Computed values

r2SCAN shifted to the HSE06 gap predicts that Ba2Gd(CO3)2F3 [Pbcn] has an index of refraction along a at a wavelength of 589 nm of 1.64, a refractive index along the b axis at 589 nm of 1.60 and a refractive index for 589 nm light polarised parallel to the c-axis of 1.65.